Calculated properties

SCAN+rVV10 gives C1 Ge2 Si5 (I-4) a mixing enthalpy with respect to I-42m Ge$_{3}$Si$_{5}$ and I-42m C$_{3}$Si$_{5}$ of 57.81 meV atom⁻¹.